First-principles data

Pb3Nb2O8 (space group R-3m) / MACE-MPA-0 (machine-learned potential) / unit-cell volume (hexagonal axes): 663.4 Å³ / number of atoms in the cell: 39 / volume per atom: 17.01 Å³
Zn4MgSe5 (space group No. 82) / DFT-r2SCAN / unit-cell volume: 468.4 Å³ / number of formula units Z: 2